DFT results

* cesium metaphosphate (Pnma), positive charge carriers (holes): r2SCAN+SOC (remark: The holes are so heavy that they may hop rather than move in bands, which the calculation assumes) 300 K Seebeck coefficient when doped to 1e+18 carriers per cubic centimeter 746 uV/K, 300 K Seebeck coefficient when doped to 1e+19 carriers per cubic centimeter 548 uV/K, 300 K Seebeck coefficient when doped to 1e+20 carriers per cubic centimeter 352 uV/K, 300 K Seebeck coefficient when doped to 1e+21 carriers per cubic centimeter 168 uV/K
* Al1 Mg1 N1 O1 (Pca2₁), negative charge carriers (e⁻): r2SCAN+SOC 300 K Seebeck coefficient when doped to 1e+18 carriers per cubic centimeter -352 uV/K, 300 K Seebeck coefficient when doped to 1e+19 carriers per cubic centimeter -168 uV/K, 300 K Seebeck coefficient when doped to 1e+20 carriers per cubic centimeter -48 uV/K
* samarium nitride (Fm3̄m), positive charge carriers (holes): r2SCAN+SOC (remark: The undoped crystal's own electrons and holes change the coefficient by 10 μV/K or more up to 10¹⁹ per cm³ at 300 K, up to 10²⁰ at 600 K and up to 10²⁰ at 900 K, and the second set's often at heavier doping and lower temperature too. Those values, of which some even have their sign reversed, hang on the gap, and on giving electrons and holes the same relaxation time. r2SCAN usually makes a gap too narrow. In the DFT code and without spin-orbit coupling, HSE06 gives these bands a gap of 0.65 eV) 300 K Seebeck coefficient when doped to 1e+18 carriers per cubic centimeter 59 uV/K, 300 K Seebeck coefficient when doped to 1e+19 carriers per cubic centimeter 299 uV/K, 300 K Seebeck coefficient when doped to 1e+20 carriers per cubic centimeter 158 uV/K, 300 K Seebeck coefficient when doped to 1e+21 carriers per cubic centimeter 71 uV/K
* Ag1 P1 Rb2 S4 (P1̄), positive charge carriers (holes): HSE06+SOC 300 K Seebeck coefficient when doped to 1e+18 carriers per cubic centimeter 656 uV/K, 300 K Seebeck coefficient when doped to 1e+19 carriers per cubic centimeter 458 uV/K, 300 K Seebeck coefficient when doped to 1e+20 carriers per cubic centimeter 268 uV/K, 300 K Seebeck coefficient when doped to 1e+21 carriers per cubic centimeter 103 uV/K
* Ga1 La1 O1 Se2 (Pca2₁), negative charge carriers (e⁻): r2SCAN+SOC 300 K Seebeck coefficient when doped to 1e+18 carriers per cubic centimeter -535 uV/K, 300 K Seebeck coefficient when doped to 1e+19 carriers per cubic centimeter -338 uV/K, 300 K Seebeck coefficient when doped to 1e+20 carriers per cubic centimeter -151 uV/K
* B1 Cu1 Se2 (C2/m), negative charge carriers (e⁻): r2SCAN+SOC (remark: The undoped crystal's own electrons and holes change the coefficient by 10 μV/K or more up to 10²¹ per cm³ at 300 K, up to 10²¹ at 600 K and up to 10²¹ at 900 K, and the second set's often at heavier doping and lower temperature too. Those values, of which some even have their sign reversed, hang on the overlap, and on giving electrons and holes the same relaxation time. r2SCAN can close a real gap) 300 K Seebeck coefficient when doped to 1e+18 carriers per cubic centimeter 12 uV/K, 300 K Seebeck coefficient when doped to 1e+19 carriers per cubic centimeter 12 uV/K, 300 K Seebeck coefficient when doped to 1e+20 carriers per cubic centimeter 11 uV/K, 300 K Seebeck coefficient when doped to 1e+21 carriers per cubic centimeter -9 uV/K
* BaY2ZnO5 (Pnma), holes: r2SCAN+SOC 300 K Seebeck coefficient when doped to 1e+18 carriers per cubic centimeter 574 uV/K, 300 K Seebeck coefficient when doped to 1e+19 carriers per cubic centimeter 377 uV/K, 300 K Seebeck coefficient when doped to 1e+20 carriers per cubic centimeter 194 uV/K, 300 K Seebeck coefficient when doped to 1e+21 carriers per cubic centimeter 56 uV/K
* silica (R3̄), negative charge carriers (e⁻): r2SCAN+SOC 300 K Seebeck coefficient when doped to 1e+18 carriers per cubic centimeter -430 uV/K, 300 K Seebeck coefficient when doped to 1e+19 carriers per cubic centimeter -238 uV/K, 300 K Seebeck coefficient when doped to 1e+20 carriers per cubic centimeter -84 uV/K
* Ba1 Be1 O4 Si1 (Cm), negative charge carriers (e⁻): HSE06+SOC 300 K Seebeck coefficient when doped to 1e+18 carriers per cubic centimeter -403 uV/K, 300 K Seebeck coefficient when doped to 1e+19 carriers per cubic centimeter -212 uV/K, 300 K Seebeck coefficient when doped to 1e+20 carriers per cubic centimeter -68 uV/K
* α-PbO2-type titanium dioxide, positive charge carriers (holes): r2SCAN+SOC 300 K Seebeck coefficient when doped to 1e+18 carriers per cubic centimeter 646 uV/K, 300 K Seebeck coefficient when doped to 1e+19 carriers per cubic centimeter 449 uV/K, 300 K Seebeck coefficient when doped to 1e+20 carriers per cubic centimeter 260 uV/K, 300 K Seebeck coefficient when doped to 1e+21 carriers per cubic centimeter 112 uV/K
* tetragonal tungsten(VI) oxide (P4/ncc), positive charge carriers (holes): r2SCAN+SOC (remark: The undoped crystal's own electrons and holes change the coefficient by 10 μV/K or more up to 10¹⁸ per cm³ at 900 K, and the second set's often at heavier doping and lower temperature too. Those values hang on the gap, and on giving electrons and holes the same relaxation time. r2SCAN usually makes a gap too narrow. HSE06 gives these bands a gap of 2.33 eV) 300 K Seebeck coefficient when doped to 1e+18 carriers per cubic centimeter 795 uV/K, 300 K Seebeck coefficient when doped to 1e+19 carriers per cubic centimeter 596 uV/K, 300 K Seebeck coefficient when doped to 1e+20 carriers per cubic centimeter 399 uV/K, 300 K Seebeck coefficient when doped to 1e+21 carriers per cubic centimeter 207 uV/K
* Ca1 O6 Pb2 U1 (P2₁/c), positive charge carriers (holes): r2SCAN+SOC 300 K Seebeck coefficient when doped to 1e+18 carriers per cubic centimeter 587 uV/K, 300 K Seebeck coefficient when doped to 1e+19 carriers per cubic centimeter 390 uV/K, 300 K Seebeck coefficient when doped to 1e+20 carriers per cubic centimeter 205 uV/K, 300 K Seebeck coefficient when doped to 1e+21 carriers per cubic centimeter 76 uV/K
* Mg1 Na4 Se6 Si2 (C2), positive charge carriers (holes): r2SCAN+SOC 300 K Seebeck coefficient when doped to 1e+18 carriers per cubic centimeter 656 uV/K, 300 K Seebeck coefficient when doped to 1e+19 carriers per cubic centimeter 458 uV/K, 300 K Seebeck coefficient when doped to 1e+20 carriers per cubic centimeter 267 uV/K, 300 K Seebeck coefficient when doped to 1e+21 carriers per cubic centimeter 102 uV/K
* In1 N4 Ta1 Zn2 (Pmn2₁), positive charge carriers (holes): r2SCAN+SOC 300 K Seebeck coefficient when doped to 1e+18 carriers per cubic centimeter 540 uV/K, 300 K Seebeck coefficient when doped to 1e+19 carriers per cubic centimeter 344 uV/K, 300 K Seebeck coefficient when doped to 1e+20 carriers per cubic centimeter 167 uV/K, 300 K Seebeck coefficient when doped to 1e+21 carriers per cubic centimeter 84 uV/K
* Cu1 O1 Sb1 Se2 Sr1 (P2₁/m), positive charge carriers (holes): HSE06+SOC 300 K Seebeck coefficient when doped to 1e+18 carriers per cubic centimeter 662 uV/K, 300 K Seebeck coefficient when doped to 1e+19 carriers per cubic centimeter 464 uV/K, 300 K Seebeck coefficient when doped to 1e+20 carriers per cubic centimeter 266 uV/K, 300 K Seebeck coefficient when doped to 1e+21 carriers per cubic centimeter 85 uV/K
* palmierite-type strontium phosphate, negative charge carriers (e⁻): HSE06+SOC 300 K Seebeck coefficient when doped to 1e+18 carriers per cubic centimeter -389 uV/K, 300 K Seebeck coefficient when doped to 1e+19 carriers per cubic centimeter -200 uV/K, 300 K Seebeck coefficient when doped to 1e+20 carriers per cubic centimeter -66 uV/K, 300 K Seebeck coefficient when doped to 1e+21 carriers per cubic centimeter -45 uV/K